First-principles data

compound & space group & theory & formation enthalpy [eV/atom] \\
\hline
LaGdLu₂Co₄Si₄ & #44 & DFT-r2SCAN & -0.7 \\